Computed values

formula  symmetry  case  theory  remark  result
Cs2SrCaI6  Fm-3m  -  r2SCAN+rVV10  -  highest I NQR frequency 49.4 MHz
monoclinic Mg5Ag2Ga2  C2/m, No. 12  -  r2SCAN  -  44 component of the elastic stiffness tensor in Voigt notation 21.8 GPa; 55 component of the elastic stiffness tensor in Voigt notation 25.7 GPa; 66 component of the elastic stiffness tensor in Voigt notation 41.9 GPa; 15 component of the elastic stiffness tensor in Voigt notation 1.3 GPa; 25 component of the elastic stiffness tensor in Voigt notation 3.3 GPa; 35 component of the elastic stiffness tensor in Voigt notation -19.6 GPa
MgIrGe  P-62m  -  r2SCAN  -  (ρλ)_max (worst transport axis) 28.0 ×10⁻¹⁶ Ω m²
Sc2TeSe2  Immm  Te on Se's site, in the growth that favours it most  r2SCAN+rVV10 with HSE06 band edges  -  formation energy (charge +2, Fermi level at VBM) 1.09 eV; formation energy (charge +1, Fermi level at VBM) 0.54 eV; formation energy (charge 0, Fermi level at VBM) 0.14 eV
K2LiSnF6  R-3m  -  r2SCAN shifted to the HSE06 gap  -  static refractive index n(0) 1.49; high-frequency dielectric constant 2.23; refractive index n (λ = 589 nm) 1.52; long-wavelength Δn 0.004; birefringence at a wavelength of 589 nm 0.000; Abbe's number 29
cubic TaMnIrAl  F-43m, No. 216  -  r2SCAN  -  11 component of the elastic stiffness tensor in Voigt notation 432 GPa; 12 component of the elastic stiffness tensor in Voigt notation 164 GPa; 44 component of the elastic stiffness tensor in Voigt notation 149 GPa
monoclinic V10InGa  C2/m, No. 12  ε_biax = -2% in the (100) plane  PET-OMAD-S (machine-learned potential)  -  energy relative to the unstrained structure 9.092 meV atom⁻¹; average in-plane stress (tensile positive) -5.343 GPa
MgCdTe2  Cm  -  r2SCAN  -  E_form -0.81 eV per atom
triclinic C6H16N2O7P2Zn  P-1, No. 2  -  r2SCAN+rVV10  -  effective mass of electrons 1.20 m0
amorphous Mg0.6Al0.4O1.2 on monolayer MoS2  -  -  dielectric-dependent PBE0  a learned potential made the glass; this method failed its lab check  theoretical Eg (insulator) 6.399 eV
rhombohedral YInTeSe  R3m, No. 160  -  r2SCAN+rVV10 and r2SCAN  -  vibrational frequency with the highest IR intensity 154 cm^-1; highest infrared intensity among the vibrational modes 670 km/mol; total infrared intensity 1329 km/mol; wavenumber of the highest-lying longitudinal polar phonon 211 cm^-1
tetragonal HoFe4Al8  I4/mmm, No. 139  neutral aluminum vacancy (V(Al)), 8i, frac. coords. 0.34 0 0, μ_Al at the Al-rich limit  r2SCAN  -  ΔEf without atomic relaxation 2.44 eV; net magnetic moment change without the 4f contribution 1.3 μ_B
WSi2(110) contact to ML GaS  -  -  r2SCAN+rVV10 with HSE06 band edges  this method failed a lab check: a barrier's change between two contacts, against spectra  n-type Schottky barrier 0.639 eV; p-type Schottky barrier 2.635 eV
As4SeS2  R-3m  -  r2SCAN+D4  -  shear modulus μ 21 GPa; tensile modulus 52 GPa
trigonal InAlN2  P3m1, No. 156  -  PBEsol on HSE06 bands + SOC  -  300 K electron mobility averaged over x, y and z 981.5 cm²/Vs; μe in the basal plane at 300 K 960.1 cm²/Vs; electron mobility (∥ c, 300 K) 1024 cm²/Vs; orientation-averaged mobility of holes at 300 K 37.15 cm²/Vs; basal-plane hole mobility at 300 K 47.34 cm²/Vs; hole mobility μh along [001] at 300 K 16.77 cm²/Vs
PbO/BiITe vdW heterojunction  -  -  HSE06 with r2SCAN's spin-orbit shift  -  theoretical band gap of PbO 3.56 eV